First-principles data

At the DFT-r2SCAN level, monoclinic thallium vanadium oxide TlV3O8 [P2_1/m, No. 11] shows an n-type DOS effective mass of 3.6 m0, a Nc at 300 K of 1.7e+20 cm⁻³, a splitting between the lowest and second-lowest conduction bands of 0.36 eV, a mh* of 1.9 m0, a density-of-states mass md* for holes of 2.2 m0 and an effective density of states at the valence band edge at 300 K of 8e+19 cm⁻³.

According to r²SCAN+rVV10, (CH3NH3)2NaRuCl6 [C2/m] has an n-type DOS effective mass of 7.0 m0, a Nc at 300 K of 4.6e+20 cm⁻³, an energy offset of the next same-spin conduction band of 1.47 eV, an absolute energy difference between the majority- and minority-spin conduction band edges of 1.29 eV, a mh* of 7.1 m0 and a density-of-states mass md* for holes of 4.1 m0.

At the DFT-r2SCAN level, monoclinic lanthanum hafnium oxide La2HfO5 [C2/c, No. 15] shows an n-type DOS effective mass of 0.93 m0, a Nc at 300 K of 2.3e+19 cm⁻³, a splitting between the lowest and second-lowest conduction bands of 0.61 eV, a mh* of 2.7 m0, a density-of-states mass md* for holes of 6.5 m0 and an effective density of states at the valence band edge at 300 K of 4.2e+20 cm⁻³.

According to r²SCAN+rVV10, rhombohedral rubidium scandium plutonium telluride Rb4Sc3PuTe8 [R-3m, No. 166] has an n-type DOS effective mass of 7.5 m0, a Nc at 300 K of 5.2e+20 cm⁻³, an energy offset of the next same-spin conduction band of 0.00 eV, a mh* of 0.59 m0, a density-of-states mass md* for holes of 0.89 m0 and an effective density of states at the valence band edge at 300 K of 2.1e+19 cm⁻³.

At the DFT-r2SCAN level, hexagonal lithium peroxide [P-62m, No. 189] shows an n-type DOS effective mass of 3.1 m0, a Nc at 300 K of 1.4e+20 cm⁻³, a splitting between the lowest and second-lowest conduction bands of 0.07 eV, a mh* of 2.3 m0, a density-of-states mass md* for holes of 3.9 m0 and an effective density of states at the valence band edge at 300 K of 1.9e+20 cm⁻³.

At the DFT-r2SCAN level, monoclinic sodium ruthenium chloride Na2RuCl6 [P2_1/c, No. 14] shows an n-type DOS effective mass of 19 m0, a Nc at 300 K of 2e+21 cm⁻³, an energy offset of the next same-spin conduction band of 0.00 eV, a mh* of 9.2 m0, a density-of-states mass md* for holes of 9.0 m0 and an effective density of states at the valence band edge at 300 K of 6.8e+20 cm⁻³.

At the DFT-r2SCAN level, K3AgPu2O9 [P-3m1] shows an n-type DOS effective mass of 6.3 m0, a Nc at 300 K of 3.9e+20 cm⁻³, an energy offset of the next same-spin conduction band of 0.00 eV, a mh* of 4.3 m0, a density-of-states mass md* for holes of 7.4 m0 and an effective density of states at the valence band edge at 300 K of 5e+20 cm⁻³.

At the r²SCAN+rVV10 level, TlGaPaCl6 [P-31c] shows an n-type DOS effective mass of 15 m0, a Nc at 300 K of 1.5e+21 cm⁻³, an energy offset of the next same-spin conduction band of 0.00 eV, an absolute energy difference between the majority- and minority-spin conduction band edges of 0.36 eV, a density-of-states mass md* for holes of 22 m0 and an effective density of states at the valence band edge at 300 K of 2.6e+21 cm⁻³.

At the r²SCAN+U level, Mn3(SeO3)3·H2O [P-1] shows an n-type DOS effective mass of 10 m0, a Nc at 300 K of 8.4e+20 cm⁻³, an energy offset of the next same-spin conduction band of 0.00 eV, a mh* of 2.6 m0, a density-of-states mass md* for holes of 3.5 m0 and an effective density of states at the valence band edge at 300 K of 1.6e+20 cm⁻³.

At the r²SCAN+U level, CuHg2NiF8 [P-1] shows an n-type DOS effective mass of 0.56 m0, a Nc at 300 K of 1.1e+19 cm⁻³, an energy offset of the next same-spin conduction band of 0.32 eV, a mh* of 8.2 m0, a density-of-states mass md* for holes of 6.7 m0 and an effective density of states at the valence band edge at 300 K of 4.4e+20 cm⁻³.

At the DFT-r2SCAN level, orthorhombic calcium peroxide [Pna2_1, No. 33] shows an n-type DOS effective mass of 8.3 m0, a Nc at 300 K of 6e+20 cm⁻³, a splitting between the lowest and second-lowest conduction bands of 0.00 eV, a mh* of 5.0 m0, a density-of-states mass md* for holes of 12 m0 and an effective density of states at the valence band edge at 300 K of 9.8e+20 cm⁻³.

According to r²SCAN+rVV10, monoclinic rubidium silver chloride Rb2AgCl7 [C2/m, No. 12] has an n-type DOS effective mass of 2.9 m0, a Nc at 300 K of 1.2e+20 cm⁻³, a splitting between the lowest and second-lowest conduction bands of 1.96 eV, a mh* of 2.0 m0, a density-of-states mass md* for holes of 2.4 m0 and an effective density of states at the valence band edge at 300 K of 9.5e+19 cm⁻³.

At the DFT-r2SCAN level, tetragonal magnesium cadmium sulfide MgCdS2 [P-4m2, No. 115] shows an n-type DOS effective mass of 0.24 m0, a Nc at 300 K of 3e+18 cm⁻³, a splitting between the lowest and second-lowest conduction bands of 1.44 eV, a mh* of 1.3 m0, a density-of-states mass md* for holes of 2.9 m0 and an effective density of states at the valence band edge at 300 K of 1.2e+20 cm⁻³.

At the r²SCAN+rVV10 level, tetragonal Ag2ZnSiTe4 [I-42m, No. 121] shows an n-type DOS effective mass of 0.11 m0, a Nc at 300 K of 8.9e+17 cm⁻³, a splitting between the lowest and second-lowest conduction bands of 1.11 eV, a mh* of 0.48 m0, a density-of-states mass md* for holes of 1.1 m0 and an effective density of states at the valence band edge at 300 K of 3.1e+19 cm⁻³.

According to r²SCAN+rVV10, Cs2SiBrCl5 [I4mm] has an n-type DOS effective mass of 0.59 m0, a Nc at 300 K of 1.1e+19 cm⁻³, a splitting between the lowest and second-lowest conduction bands of 3.17 eV, a mh* of 2.3 m0, a density-of-states mass md* for holes of 3.9 m0 and an effective density of states at the valence band edge at 300 K of 2e+20 cm⁻³.

According to DFT-r2SCAN, InAl3P4 [P-43m] has an n-type DOS effective mass of 1.2 m0, a Nc at 300 K of 3.3e+19 cm⁻³, a splitting between the lowest and second-lowest conduction bands of 0.00 eV, a mh* of 0.65 m0, a density-of-states mass md* for holes of 2.8 m0 and an effective density of states at the valence band edge at 300 K of 1.2e+20 cm⁻³.